Computed values

At the HSE06 level, N_i⁰ in ordered In0.125Al0.875N (space group Cm) (supercell size: 32 atoms, reference: pure elements) (remark: doubtful: it includes the strain energy of another functional's geometry) shows a defect formation energy of 4.2 eV.
At the HSE06 level, MgCdSeS (space group P1) (remark: doubtful: it includes the strain energy of another functional's geometry) shows an energy of mixing from MgCdS2 and MgCdSe2 in the P1 structure of -3.201 meV/atom.
At the r²SCAN+rVV10 with HSE06 band edges level, Te_Al in calcium aluminum telluride (CaAl2Te4) (space group P4/nbm) (Wyckoff position 2d (0.75, 0.25, 0.5), growth conditions most favorable for the defect) shows a formation energy with Fermi level at valence band top (charge +3) of 1.51 eV, a formation energy with Fermi level at valence band top (charge +1) of 0.78 eV, a formation energy with Fermi level at valence band top (charge 0) of 1.77 eV, a formation energy with Fermi level at valence band top (charge -1) of 3.16 eV, a formation energy with Fermi level at valence band top (charge -2) of 5.25 eV and a formation energy with Fermi level at valence band top (charge -3) of 6.94 eV.
At the r²SCAN+rVV10 with HSE06 band edges level, the Ta2C (01-11) [P-3m1]/Sn2S3 (001) [Pnma] contact (remark: this method failed a lab check: a barrier's change between two metals on one substrate) shows an electron barrier of 0.77 eV and a hole barrier of 0.46 eV.